DFT results

Mn₃SrO₄ (space group Pm3̄m, #221) by r²SCAN → cell volume V 100.2 Å³, number of atoms in the cell 8, volume per atom 12.53 Å³
W₂SiGe₃ (space group Amm2, #38) by r²SCAN-L → volume of the unit cell 178.2 Å³, number of formula units Z 2, volume per atom 14.85 Å³